DFT results

Q: What does r²SCAN+D4 give for BOCl [P21/c]?
A: The theoretical least direct gap is 6.30 eV.